First-principles data

Ba2CaIn2Bi4 (C2/m) / r2SCAN+rVV10 / Re(ε) at 633 nm: 8.9 / imaginary part of the dielectric function at 633 nm: 15
Y3Mg3Rh2Pt (P-62m) / r²SCAN / Re(ε) at 633 nm: -5.5 / imaginary part of the dielectric function at 633 nm: 18
Nb5Ru6Al (Immm) / r²SCAN / Re(ε) at 633 nm: 12 / imaginary part of the dielectric function at 633 nm: 33
CaYPtSi3 (Imm2) / r²SCAN / Re(ε) at 633 nm: 0.87 / imaginary part of the dielectric function at 633 nm: 15
Sc2SeS (R-3m) / r²SCAN / Re(ε) at 633 nm: -6.4 / imaginary part of the dielectric function at 633 nm: 7.1
ScNi₂Cu₃ (#191) / r²SCAN / Re(ε) at 633 nm: -2.4 / imaginary part of the dielectric function at 633 nm: 18
Pt₂Cu₂ZnGa₂ (#12) / r²SCAN / Re(ε) at 633 nm: -6.8 / imaginary part of the dielectric function at 633 nm: 15
La₂Ir₄AlGe₃ (#115) / r²SCAN / Re(ε) at 633 nm: 2.5 / imaginary part of the dielectric function at 633 nm: 15
Y₃Ag₄Ga₂ (#12) / r²SCAN / Re(ε) at 633 nm: -7.8 / imaginary part of the dielectric function at 633 nm: 12
Ca2RhAl3 (R-3m) / r²SCAN / Re(ε) at 633 nm: -6.3 / imaginary part of the dielectric function at 633 nm: 15
MnFeCo2 (P4/mmm) / r²SCAN / Re(ε) at 633 nm: 5.1 / imaginary part of the dielectric function at 633 nm: 24
MgPd₂Ga (#63) / r²SCAN / Re(ε) at 633 nm: -8.0 / imaginary part of the dielectric function at 633 nm: 4.7
PdAg4Au3 (C2/m) / r²SCAN / Re(ε) at 633 nm: -11 / imaginary part of the dielectric function at 633 nm: 8.4
CaAgZnGe₂ (#119) / r²SCAN / Re(ε) at 633 nm: 0.31 / imaginary part of the dielectric function at 633 nm: 17
Ni2PtGe (P4/mmm) / r²SCAN / Re(ε) at 633 nm: -9.7 / imaginary part of the dielectric function at 633 nm: 40
Pd3In2P (Cmcm) / r²SCAN / Re(ε) at 633 nm: -4.4 / imaginary part of the dielectric function at 633 nm: 19
YB₂C (#55) / r²SCAN / Re(ε) at 633 nm: 0.15 / imaginary part of the dielectric function at 633 nm: 8.5
Sr₃Sn₅ (#63) / r²SCAN / Re(ε) at 633 nm: 6.0 / imaginary part of the dielectric function at 633 nm: 24
Mg₆RhZn (#139) / r²SCAN / Re(ε) at 633 nm: -14 / imaginary part of the dielectric function at 633 nm: 23
CaAu₄Al₄ (#137) / r²SCAN / Re(ε) at 633 nm: -11 / imaginary part of the dielectric function at 633 nm: 20
Ni3CuN (Pm-3m) / r²SCAN / Re(ε) at 633 nm: -1.1 / imaginary part of the dielectric function at 633 nm: 8.0
ScRh₂Zn (#123) / r²SCAN / Re(ε) at 633 nm: 3.5 / imaginary part of the dielectric function at 633 nm: 18
RbK₂(CO₃)₂ (#166) / r²SCAN / Re(ε) at 633 nm: 0.94 / imaginary part of the dielectric function at 633 nm: 0.85
Pd₂MnSi (#63) / r²SCAN / Re(ε) at 633 nm: 0.14 / imaginary part of the dielectric function at 633 nm: 18
SrNiAgGe₂ (#119) / r²SCAN / Re(ε) at 633 nm: 1.6 / imaginary part of the dielectric function at 633 nm: 8.3
Mo₂Rh₂Pt₅ (#12) / r²SCAN / Re(ε) at 633 nm: -14 / imaginary part of the dielectric function at 633 nm: 50
DyPdIn (#189) / r²SCAN / imaginary part of the dielectric function at 633 nm: 15
La₄PtS₇ (#12) / r²SCAN / Re(ε) at 633 nm: 7.0 / imaginary part of the dielectric function at 633 nm: 1.0
Nb₂BN (#63) / r²SCAN / Re(ε) at 633 nm: 4.9 / imaginary part of the dielectric function at 633 nm: 18
Sr₈Rh₃Ag₂ (#65) / r²SCAN / Re(ε) at 633 nm: -6.4 / imaginary part of the dielectric function at 633 nm: 12
Ca₃Pd₇Ag₂ (#166) / r²SCAN / Re(ε) at 633 nm: -8.9 / imaginary part of the dielectric function at 633 nm: 19
BaInGeF (#129) / r2SCAN+rVV10 / Re(ε) at 633 nm: 28 / imaginary part of the dielectric function at 633 nm: 9.7